Simulation summary

r²SCAN+rVV10 gives Au₂InGeTe₄ (I4̄) a calculated SOC-corrected band gap of 0.00 eV.
r2SCAN meta-GGA gives Mg₆SO₃Se₂ (P1) a softest optical mode frequency at q = 0 (negative if unstable) of 73.35 1/cm, a mean high-frequency relative permittivity of 3.966 and a directionally averaged long-wavelength refractive index of 1.992.
r²SCAN+rVV10 predicts that a-Al₀.₅Ba₀.₂₄Si₀.₁₈La₀.₀₈OxNy (N/(N+O) = 0.22) (remark: a learned potential made the glass) has a mass density (ρ) of 4.01 g/cm3.
r²SCAN+rVV10 with HSE06 band edges gives monoclinic Li₃TaO₄(001) grown on cubic FeSi(100) a ΔEv (Li₃TaO₄ relative to FeSi) of -3.44 eV and a ΔEc (Li₃TaO₄ relative to FeSi) of 1.26 eV.
r2SCAN meta-GGA gives ordered Cd₀.₅Hg₀.₅S (R3m) (remark: doubtful) a Tr(κL)/3 at 300 K of 1.692 W/(m K), a c-axis κ_lat at 300 K of 1.347 W/(m K) and an isotopically pure lattice thermal conductivity κ_pure at 300 K, averaged over x, y and z of 1.709 W/(m K).
r²SCAN with HSE06 band edges gives a substitutional Dy impurity at the Ge site in Ge(SO3)2 (P21/c, No. 14) (Δμ at the growth limit of lowest defect ΔHf) (remark: further charges may be stable) a defect formation energy with EF halfway between the VBM and CBM of 2.99 eV.
HSE06 hybrid DFT predicts that Ti₅Si₃(0001)/Si(111) interface with Bi substituted for Si (1.95×10¹⁴/cm²) (remark: a nearly equal site gives another shift; this method puts another site lower; an idealized interface; the same calculation in r2SCAN failed its lab check) has an electron Schottky barrier height of 0.40 eV and a p-type SBH of 0.76 eV.
r2SCAN meta-GGA gives Sc4AgGa2Al (R-3m) a mean atomic volume of 19.2 Å^3/atom.